First-principles data

| formula | symmetry | system | theory | remark | result | experiment |
|---|---|---|---|---|---|---|
| orthorhombic Ba3B17O4 | Pmn2_1, no. 31 | - | r2SCAN | - | density 4.32 g/cc; decomposition energy (negative if stable) 14 meV/atom; cohesive energy (E_coh) 6.26 eV/atom | - |
| Li6Gd(BO3)3 | P21/c | at 300 K | r2SCAN | - | κ_L 1.9 W/(m K); κ_L (isotopically pure) 1.9 W/(m K); lattice contribution to the thermal conductivity with 100 nm grains 1.6 W/(m K); phononic thermal diffusivity 0.70 mm²/s; constant-volume heat capacity 2.71 MJ/(m³ K); heat-capacity-weighted anharmonic linewidth-to-frequency ratio in percent 5.7 | - |
| trigonal AgMnTeO6 | P-31c, no. 163 | - | r2SCAN | - | free-carrier plasma frequency 1.79 eV; RMS Fermi velocity 2.18 ×10⁵ m/s; electrical resistivity times electron MFP 36.5 ×10⁻¹⁶ Ω m²; lowest Drude plasma frequency 1.44 eV; maximum plasma frequency 2.34 eV; resistivity–mean free path product along the best axis 22.2 ×10⁻¹⁶ Ω m² | - |
| cubic perovskite lead(II) titanate | - | (210) face, top layer half a layer of PbO, then TiO2, from the bulk band edges | HSE06 | - | surface ionization potential 5.85 eV | PbTiO3 (P4mm): surface ionisation energy = 6.9 eV (valence band maximum relative to vacuum) |
| monoclinic AsSeI | P2_1/c, no. 14 | holes | r2SCAN with spin–orbit coupling | - | thermopower at 300 K for a doping level of 1e+18 cm⁻³ 670 μV K⁻¹; thermopower at 300 K for a doping level of 1e+19 cm⁻³ 471 μV K⁻¹; thermopower at 300 K for a doping level of 1e+20 cm⁻³ 272 μV K⁻¹; thermopower at 300 K for a doping level of 1e+21 cm⁻³ 73 μV K⁻¹ | - |
| Ruddlesden-Popper K3Zn2F7 | - | Va_K defect, reduced coordinates (0, 0, 0.18), position 4e | r2SCAN with HSE06 band edges | further charges may be stable | emission linewidth at 300 K for electron capture by the 0 charge state 0.78 eV | - |
| orthorhombic HfV4B2 | Cmmm, no. 65 | - | r2SCAN | metallic, and in good metals electrons carry most of the heat | B/G ratio 2.02; speed of longitudinal sound waves 6.49 km s⁻¹; sound velocity v_T (shear mode) 3.55 km s⁻¹; average speed of sound 3.95 km s⁻¹; Debye temperature 515 K; lower limit of lattice thermal conductivity 1.4 W/(m K) | - |
| trigonal BiGaTeO6 | P312, no. 149 | Bi_Ga defect | r2SCAN with HSE06 band edges | further charges may be stable | ZPL position for electron capture by a center of charge +2 2.17 eV; relaxation energy for electron capture in charge state +2 1.08 eV; mean phonon energy of the q → q − 1 electron-capture transition with q = +2 72 meV; lower bound on the HR factor for electron capture at charge +2 15.1; classical barrier for nonradiative electron capture in the +2 charge state 0.27 eV; photoluminescence peak energy for radiative recombination of a conduction-band electron with the defect in charge state +2 1.09 eV | - |
| Sr3ZnMg3Si2 | P-62m | - | PBEsol | - | lowest zone-center optical phonon frequency (negative if imaginary) 96.14 cm-1; phonon resistivity ρ_ph perpendicular to c at T = 300 K 81.10 uOhm cm; phonon contribution to the c-axis resistivity at 300 K 44.58 uOhm cm; λ_ep 0.410; mean free path of electrons at 300 K 5.007 nm | - |
| Sc4IrAg3 | R-3m | - | r2SCAN | - | unscreened Drude plasma energy 4.22 eV; minimum principal-axis bare plasma energy ħω_p,min 3.90 eV; lowest plasmon energy 11.74 eV; −ε_1/ε_2 at 633 nm 0.31; α_s (opaque sample) 43 %; visible transmittance T_vis at a film thickness of 10 nm 46 % | - |
| orthorhombic Sc3RuC3 | Cmcm, no. 63 | - | r2SCAN | - | enthalpy of formation -0.53 eV/atom | - |
| Pt2Ni3Al5 | P2/m | +1.2% uniaxial strain along [001] | PBEsol | - | D(E) averaged from about 0.2 eV below to about 0.2 eV above E_F 0.355 states/eV per atom; elastic strain energy 0.752 meV/atom; applied uniaxial stress (σ > 0 for tension) 1.376 GPa | - |
| tetragonal Sr2Cu3InGe4 | P-4m2, no. 115 | - | r2SCAN | - | free-carrier plasma frequency 4.16 eV; RMS Fermi velocity 6.95 ×10⁵ m/s; electrical resistivity times electron MFP 21.0 ×10⁻¹⁶ Ω m²; lowest Drude plasma frequency 2.67 eV; maximum plasma frequency 4.73 eV; resistivity–mean free path product along the best axis 17.0 ×10⁻¹⁶ Ω m² | - |
| half-Heusler ZrRhBi | - | +2% biaxial strain parallel to (001) | optB88-vdW | - | calculated bandgap 0.72 eV | - |
| trigonal Ac3Ni2ScO9 | P-3m1, no. 164 | - | r2SCAN+U | - | electronic density of states at the Fermi level N(E_F) 0.052 per eV per atom | - |
| monoclinic CuMnGaSe3 | Cm, no. 8 | - | r2SCAN | without scattering by spins | lattice thermal conductivity κ_a at 300 K from r2SCAN BTE calculations 5.04 W/(m K); κ_L along b at 300 K (r2SCAN, phonon BTE) 6.28 W/(m K); lattice contribution to the c-axis thermal conductivity at 300 K from Boltzmann transport theory at the r2SCAN level 5.18 W/(m K); lattice contribution to the thermal conductivity at 300 K (directional average, single isotope per element, r2SCAN + BTE) 5.60 W/(m K); LTC in the direction of easiest heat flow at 300 K from the phonon Boltzmann equation at the r2SCAN level 6.28 W/(m K) | - |